Simulation summary

| Crystal | Symmetry | System | Method | Remark | Result |
|---|---|---|---|---|---|
| Cu2Mn | P-3m1 | - | r²SCAN | - | magnetic moment 0.00 μ_B/atom |
| ReSSe | P63mc | - | r²SCAN+rVV10 | doubtful: it includes the strain energy of another functional's geometry | formation energy -0.25 eV/atom |
| garnet-type Na1.5Li1.5CrF6 | - | - | HSE06 | - | computed min. direct gap 6.02 eV |
| Pt3Ru | Pm-3m | - | HISS+SOC | - | computed energy band gap 0.00 eV |
| BaMn(BO3)2 | R-3 | at 600 K | r²SCAN+U | - | median group velocity of heat-carrying phonons along the direction of lowest thermal conductivity 2.3 km s⁻¹; median relaxation time of heat-carrying phonons along the lowest-κ direction 9.7 ps |
| dialuminum triselenide (Al2Se3) | Cc | point defect As_Se, position 4a, x/a = 0.36, y/b = 0.41, z/c = 0.12 | r²SCAN with HSE06 band edges | further charges may be stable | (0/-1) level relative to the valence band maximum 0.93 eV; (0/-1) level's depth below the conduction band minimum 1.96 eV |
| SI2O6 | C2/c | interstitial H | r²SCAN+rVV10 with HSE06 band edges | - | ZPL (h⁺ capture at q = -1) 1.66 eV; Franck-Condon shift dFC for capture of a hole by a center of charge -1 0.64 eV; PL peak position for radiative hole capture by the -1 charge state 1.02 eV; PL FWHM (300 K, hole capture, initial charge -1) 0.47 eV |
| BHMg2O4 | Pna21 | - | r²SCAN+rVV10 | - | volume 8.7 Å3/atom |
| C7Si5 | Pmm2 | point defect V_Si⁰ (site 2 of 5), supercell of 48 atoms, under silicon-rich conditions | SevenNet-0 (machine-learned potential) | doubtful: it relaxed to a cell whose proportions differ from the given one's by over 8% | defect formation energy 0.10 eV |
| As4Na2Ra | C2/c | - | r²SCAN+rVV10 | - | distance to the convex hull 58 meV atom⁻¹; cohesive energy of the solid 2.93 eV/atom; calculated density 5.03 g/cm^3; SOC-corrected formation energy -0.624 eV/atom |
| robinsonite (Pb4S13Sb6) | - | - | r²SCAN+rVV10 | - | computed min. direct gap 1.13 eV; computed band gap with SOC 1.06 eV |
| NbPd7Sb2 | I4/mmm | - | r²SCAN | - | elastic tensor component C11 177 GPa; elastic tensor component C12 147 GPa; elastic tensor component C13 130 GPa; elastic tensor component C33 191 GPa; elastic tensor component C44 63.8 GPa; elastic tensor component C66 74.1 GPa |